Calculated properties

Task: estimate the DFT-r2SCAN result for Sn3SiO8 (Immm).
Answer: bulk modulus 220 GPa